{"formula": "Al2 S1 Te2", "sg": "I41md, #109", "xc": "r²SCAN", "unit cell volume [Å³]": 689.4, "number of atoms in the cell": 20}
{"formula": "Al3 Si1 U1", "sg": "P2/m, #10", "xc": "r²SCAN", "unit cell volume [Å³]": 183.0, "number of formula units Z": 2}
{"formula": "Ag4 Ba1 Zn1", "sg": "P-6m2, #187", "xc": "r2SCAN+SOC", "unit cell volume [Å³]": 132.9, "number of atoms in the cell": 6}
{"formula": "Al3 Ca2 Mg1", "sg": "R-3m, #166", "xc": "GGA-PBEsol", "unit cell volume (hexagonal axes, 18 atoms) [Å³]": 400.5}
{"formula": "MnCo2", "sg": "Cmcm", "xc": "MACE-MPA-0 (machine-learned potential)", "unit cell volume (12 atoms) [Å³]": 130.3}
{"formula": "cubic germanium telluride", "sg": "Fm-3m, #225", "xc": "r²SCAN", "unit cell volume [Å³]": 213.3, "number of formula units Z": 4}
{"formula": "Pt1 S4 Si1 Tl2", "sg": "I4/mcm, #140", "xc": "r2SCAN+rVV10", "unit cell volume (32 atoms) [Å³]": 740.8, "volume per atom [Å³]": 23.15}
{"formula": "Br2 I1 Sc1", "sg": "C2/m, #12", "xc": "r2SCAN+D3(BJ)", "unit cell volume [Å³]": 532.6, "number of atoms in the cell": 16, "volume per atom [Å³]": 33.29}
{"formula": "Ag2HgGeS3Te", "sg": "Cm", "xc": "optPBE-vdW", "unit cell volume [Å³]": 417.4, "number of formula units Z": 2}
{"formula": "Re1 S1 Se1", "sg": "P-3m1, #164", "xc": "optB88-vdW", "unit cell volume [Å³]": 115.5, "number of atoms in the cell": 6, "volume per atom [Å³]": 19.25}
{"formula": "CuSe", "sg": "Pmmn", "xc": "LDA", "unit cell volume [Å³]": 68.72, "number of formula units Z": 2, "volume per atom [Å³]": 17.18}
{"formula": "Co2 Dy1 Si2", "sg": "I4/mmm, #139", "xc": "r²SCAN", "unit cell volume [Å³]": 143.6, "number of formula units Z": 2, "volume per atom [Å³]": 14.36}
{"formula": "Ag1 Li1 O6 Ta2", "sg": "R3, #146", "xc": "GGA-PBEsol", "unit cell volume (hexagonal axes, 30 atoms) [Å³]": 342.3}
{"formula": "Hg1 Te3 Zn2", "sg": "Cc, #9", "xc": "r2SCAN+rVV10", "unit cell volume (24 atoms) [Å³]": 722.4, "volume per atom [Å³]": 30.10}
{"formula": "C2 Mg1 Zr3", "sg": "P63/mmc, #194", "xc": "PET-OMat-S (machine-learned potential)", "unit cell volume [Å³]": 205.0, "number of atoms in the cell": 12}
{"formula": "FrNiCl3", "sg": "P63/mmc", "xc": "r2SCAN+U+rVV10", "unit cell volume [Å³]": 268.6, "number of formula units Z": 2, "volume per atom [Å³]": 26.86}
{"formula": "Ge1 Ir1", "sg": "Pnma, #62", "xc": "optB88-vdW", "unit cell volume [Å³]": 131.0, "number of formula units Z": 4}
{"formula": "K1 S9", "sg": "C2, #5", "xc": "r2SCAN+rVV10", "unit cell volume (80 atoms) [Å³]": 2188}
{"formula": "indium antimonide-I", "xc": "SCAN", "unit cell volume (8 atoms) [Å³]": 275.9}
{"formula": "Au1 C1 Sc3", "sg": "Pm-3m, #221", "xc": "r²SCAN", "unit cell volume (Z = 1) [Å³]": 89.40}
{"formula": "lithium orthotantalate (Li3TaO4)", "sg": "Pmn21, #31", "xc": "GGA-PBEsol", "unit cell volume [Å³]": 177.9, "number of formula units Z": 2}
{"formula": "C1 N1 Ru1 W1", "sg": "Pmm2, #25", "xc": "GGA-PBE", "unit cell volume (4 atoms) [Å³]": 40.95}
{"formula": "Au3 Pd1 Sn4", "sg": "P2/m, #10", "xc": "GGA-PBE", "unit cell volume (8 atoms) [Å³]": 183.9, "volume per atom [Å³]": 22.99}
{"formula": "Li2 Mg1 S2", "sg": "P-3m1, #164", "xc": "r²SCAN", "unit cell volume [Å³]": 160.6, "number of atoms in the cell": 10, "volume per atom [Å³]": 16.06}